Mn<sub>3</sub>Au<sub>5</sub> intermetallic (space group P4/mmm)
functional: r2SCAN
total magnetic moment per formula unit: 0.00 μB

Ta<sub>2</sub>FePt<sub>9</sub> intermetallic (space group P4/mmm)
functional: r2SCAN
total spin moment: 0.00 μB per formula unit

calcium lanthanum iron oxide (CaLaFeO<sub>4</sub>) (space group I4mm)
functional: r2SCAN+U
magnetic moment: 0.00 μB/formula unit

scandium niobium telluride (ScNbTe<sub>3</sub>) (space group R3m)
functional: PBEsol
magnetic moment: 0.00 μB per formula unit